First-principles data

According to r²SCAN+rVV10, ReNiB₂ [Amm2] has a unit cell volume of 71.96 Å³, a number of formula units Z of 2 and a volume per atom of 8.994 Å³.